Simulation summary

Ta$_{3}$Ni$_{20}$B$_{6}$ in Fm$\bar{3}$m, No. 225 by DFT (r2SCAN) -> cell volume 1155 Å³, number of formula units Z 4, volume per atom 9.960 Å³
BaMgZn$_{2}$ in R3m, No. 160 by hybrid DFT (HSE06) -> cell volume (hexagonal axes) 340.6 Å³, number of formula units Z 3
orthorhombic tricopper germanide by mBEEF -> cell volume (Z = 2) 98.01 Å³, volume per atom 12.25 Å³
GeSi$_{2}$O$_{6}$ in C222, No. 21 by DFT (r2SCAN) -> cell volume 260.7 Å³, number of atoms in the cell 18, volume per atom 14.48 Å³
Ba$_{3}$Rh$_{4}$Zn$_{4}$ in I$\bar{4}$3m, No. 217 by DFT (r2SCAN) -> cell volume (22 atoms) 489.9 Å³
ordered Sc$_{0.2}$Al$_{0.8}$N in R3m, No. 160 by hybrid DFT (HSE06) -> cell volume (hexagonal axes, 30 atoms) 334.5 Å³
TiSHCl in R3m, No. 160 by HSE06+D3 -> cell volume (hexagonal axes) 175.1 Å³, number of formula units Z 3
CaY$_{2}$H$_{4}$O$_{2}$ in P$\bar{3}$m1, No. 164 by DFT (r2SCAN) -> cell volume (9 atoms) 112.2 Å³